* cubic double perovskite Sr$_2$GaTaO$_6$: r²SCAN E$_{hull}$ 0.0 meV per atom, E$_{coh}$ 6.19 eV atom⁻¹, density 7.05 g/cm^3, formation energy E$_f$ calculated with spin–orbit coupling (SOC) -3.047 eV atom⁻¹
* monoclinic KMn$_2$InBr$_6$ (space group C2/c, monoclinic): r²SCAN+U+rVV10 E$_{hull}$ 88 meV per atom, density 3.76 g/cm^3